Computed values

trigonal Nb₂MoRu₉ [P-3m1, trigonal] by HSE06 => cell volume 168.9 Å³, number of formula units Z 1
tetragonal NaLi₅Sn₂ [I4₁/amd, tetragonal] by r2SCAN => cell volume 611.8 Å³, number of formula units Z 4
triclinic Cd₂Mg₃ZnTe₆ [P1, triclinic] by PBEsol => cell volume 391.7 Å³, number of formula units Z 1, volume per atom 32.64 Å³
monoclinic ZrSnO₄ [C2/c, monoclinic] by rigid-ion Morse (force field) => cell volume 284.0 Å³, number of atoms in the cell 24
rhombohedral Hg₅S₃Se₂ [R3m, rhombohedral] by PBEsol => cell volume (hexagonal axes, 30 atoms) 804.2 Å³, volume per atom 26.81 Å³
dhcp palladium by PBEsol => cell volume 58.54 Å³, number of atoms in the cell 4
triclinic Na₂Mo₃Se₄ [P-1, triclinic] by r²SCANh => cell volume (Z = 2) 374.8 Å³
monoclinic Tl₃BiSb₂Te₆ [C2/m, monoclinic] by r²SCAN+rVV10 => cell volume (24 atoms) 810.0 Å³
InGa3N2As2 [P3m1] by MS-PBEl => cell volume 144.2 Å³, number of formula units Z 1
tetragonal Ni₂Ir₄GaAl [P4/mmm, tetragonal] by PBEsol => cell volume 103.9 Å³, number of atoms in the cell 8, volume per atom 12.99 Å³
orthorhombic Sc₅Sb₄Se [Immm, orthorhombic] by r2SCAN => cell volume (Z = 2) 489.0 Å³
orthorhombic Y₃Mn₂Si₃ [Cmcm, orthorhombic] by PBE => cell volume (32 atoms) 616.6 Å³, volume per atom 19.27 Å³